Calculated properties

Compound & Symmetry & Case & Theory & Remark & Result & experiment \\
\hline
MgHg₂Te₃ & P3m1 & - & DFT (LDA) & without LO-TO splitting & highest-frequency Γ mode without LO–TO splitting 255 cm^-1 & - \\
BaGaSbO & Pmn2₁ & - & DFT-r2SCAN & - & formation energy from the elements -1.7 eV atom⁻¹ & - \\
α-CaF₂ & - & under an applied pressure of 10 GPa & DFT-PBEsol & - & calculated electronic band gap 7.8 eV & CaF2 (Fm-3m) at ambient pressure: band gap = 12.0 eV (approximate value) \\
TiTaCu2 & P-6m2 & - & r²SCAN+SOC & - & average volume per atom 15 Å3/atom & - \\
KScBr₄ & I4₁/a & - & DFT-r2SCAN & - & calculated electronic band gap 4.0 eV & - \\
Ni₄PtGeSi₂ & Pmm2 & (1,1) superlattice & DFT-PBE & - & mean interatomic distance between platinum and its 10 nearest neighbouring atoms 2.650 Å & - \\
PbI₂ & Pnma & - & r²SCAN+rVV10 & - & electron density-of-states effective mass 1.59 mₑ; m*e along the lightest axis 0.38 mₑ; largest principal value of the conduction-band effective mass tensor 0.60 mₑ; splitting between the lowest and next conduction bands at the conduction band minimum 0.29 eV; hole density-of-states effective mass 4.63 mₑ; lowest hole effective mass in any crystal direction 1.56 mₑ & - \\
Li₆BN₂H₃ & I4/mmm & - & DFT-r2SCAN & - & density 1.16 g/cc; cohesive energy per atom 3.32 eV atom⁻¹ & - \\
CsO & Immm & -1.2% isotropic strain within the (001) plane & DFT-r2SCAN & - & d_max from O to its first coordination shell 1.509 Å; strain perpendicular to the (001) plane 0.640 % & - \\
rock salt TiC & Fm3̄m & - & DFT-PBEsol & - & second-order elastic constant C44 171.0 GPa; Voigt-Reuss-Hill Poisson ratio ν_VRH 0.214; polycrystalline P-wave velocity 10.15 km/s; aggregate shear-wave velocity VS 6.119 km/s; Debye temperature from elastic constants 938.1 K & C44 = 175 GPa (cubic, single crystal, 298 K), Poisson's ratio = 0.19 (face centered cubic), longitudinal speed of sound = 10.09 km/s (ceramic, 96% dense, pulse-echo ultrasonic), transverse speed of sound = 6.1 km/s (ceramic, 96% dense, pulse-echo ultrasonic), Debye temperature = 935 K (300 K) \\
RbSn₂F₅ & Cm & - & r²SCAN+rVV10 & - & average volume per atom 18 Å3/atom & - \\
CaSi₂ & I4/mmm & - & optB88-vdW & - & D(E) averaged from about 0.2 eV below to about 0.2 eV above EF 0.415 states/eV per atom; average vF 6.085 10⁵ m/s & - \\